rock-salt CsF (space group Fm-3m)
functional: DFT (PBE)
longitudinal acoustic velocity (polycrystalline average): 2.749 km/s
shear sound speed (polycrystalline): 1.466 km/s
Debye temperature ΘD from the average sound velocity: 159.6 K
observed: Debye temperature = 245 K

Si(001) + 1 B + 4 Cl (structure 346267)
functional: PBEsol
energy difference ΔE with respect to the starting configuration: -0.30 eV

tetragonal LaAlGe (space group P4_2mc)
functional: r2SCAN meta-GGA
magnetization M: 0.00 Bohr magnetons per atom

CsKNiAs2 (space group Cmcm)
functional: r2SCAN meta-GGA
computed energy band gap: 0.36 eV

trigonal SrMg2FeH8 (space group P-3m1), neutral missing H atom (VH) (next to 1 Fe), supercell of 36 atoms
functional: SCAN
computed maximum bandgap in the neighbourhood of the Fermi energy: 1.423 eV
computed occupied-unoccupied gap: 1.423 eV

Y2Ti2O5S2 (space group I4/mmm)
functional: r2SCAN meta-GGA
calculated density: 4.24 g cm⁻³
energy relative to competing phases: -34 meV per atom

orthorhombic CeNb2O6 (space group Pnma)
functional: r2SCAN+U
remark: the magnetic order is undecided
largest atomic magnetic moment: 0.97 μB
saturation magnetisation μ_0M_s: 0.14 T
magnitude of the spin polarization at the Fermi level: 20 %
energy advantage of parallel spin alignment over the best alternative arrangement: 2 meV per magnetic atom

tetragonal CeO2 (space group I4_1/amd)
functional: DFT (PBE)
static relative permittivity: 23.3
observed: CeO2 (Fm-3m): static permittivity = 22 (ceramic)

ZnSe, at 1 GPa
functional: GW (G0W0 from PBEsol)
computed lowest direct band-gap energy E_dir: 2.406 eV
observed: ZnSe (zincblende, F-43m) at ambient pressure: band gap = 2.67 eV

monoclinic LiBeCl3 (space group C2/m)
functional: r2SCAN0
cell volume per atom: 22.1 Å³/atom

monoclinic WSSe (space group Pm), sheet, 2 layers thick
functional: PBE+D3(BJ)
cleavage energy Ecl: 0.59 J/m²

monoclinic Rb3Bi2Br9 (space group C2)
functional: r2SCAN+rVV10
computed smallest valence-to-conduction band separation at the same k-point: 2.91 eV
observed: Rb3Bi2Br9 (orthorhombic, Pnma): band gap = 2.62 eV

cubic Ni3Pb (space group Pm-3m)
functional: PET-OMAD-S (machine-learned potential)
bulk modulus K: 162 GPa

monoclinic SrPbZrNbO6 (space group P2/m)
functional: DFT (PBE)
remark: doubtful: it includes the strain energy of another functional's geometry
E_mix (ref. Sr2ZrNbO6 and Pb2ZrNbO6, both P4/m): 1.924 meV per atom

hexagonal Ti3Pd3Si2P (space group P-62m)
functional: r2SCAN meta-GGA
computed energy band gap: 0.00 eV

trigonal YSc2N3 (10-10) surface (space group P-3m1), 11.3 Å thick film
functional: DFT-LDA
N(E) within ~0.2 eV of EF: 0.268 states/eV per atom

rhombohedral CaCN2 (space group R-3m)
functional: DFT (PBEsol)
bulk modulus K: 75 GPa

wurtzite ZnO (space group P63mc), +1.2% biaxial strain in the (0001) plane
functional: DFT (PBEsol)
polycrystalline shear modulus in the Voigt-Reuss-Hill approximation: 40.39 GPa
Young's modulus E in the Hill approximation: 110.5 GPa
elastic stiffness coefficient c11: 200.1 GPa
elastic stiffness coefficient c12: 120.3 GPa
elastic stiffness coefficient c13: 105.2 GPa
observed: unstrained ZnO (hexagonal, P63mc): Young's modulus = 122 GPa (293 K, polycrystal average from single-crystal data), C11 = 207 GPa (single crystal, 293 K, ultrasonic); unstrained ZnO (wurtzite, P63mc): C12 = 121 GPa, C13 = 105 GPa; unstrained ZnO (zincite, P63mc): shear modulus = 44.2 GPa (polycrystal, 298 K, 99% dense, ultrasonic interferometry)

TiHfCN (space group P4/mmm), +1.6% uniaxial strain along [001], other dimensions held
functional: DFT (PBEsol)
lowest zone-centre optic mode frequency (negative when imaginary): 218.2 1/cm

trigonal Y2O3 (space group P-3m1), lattice fixed to that of La2O3
functional: DFT (PBE)
computed energy band gap: 3.64 eV
observed: unstrained Y2O3 (cubic, Ia-3): band gap = 5.6 eV

tetragonal KAgS2 (space group P4/mbm)
functional: HSEsol
enthalpy of formation: -0.45 eV per atom

Si4OCl4 (space group Amm2)
functional: r2SCAN+D4
computed energy band gap: 1.37 eV

L-SbOF
functional: the Bethe-Salpeter equation (on r2SCAN's bands)
BSE binding energy of the lowest singlet exciton: 0.475 eV
energy of the first bright exciton relative to the lowest singlet exciton: 0.000 meV
total oscillator strength per unit volume of the lowest-energy bright exciton: 0.77 per nm³
oscillator strength f of the lowest-energy bright exciton, maximized over light polarization: 2.3 per nm³
singlet–triplet exchange splitting of the lowest exciton: 600.1 meV

CuAu-ordered Ga2PAs
functional: DFT (PBEsol)
Debye temperature ΘD from the average sound velocity: 376.8 K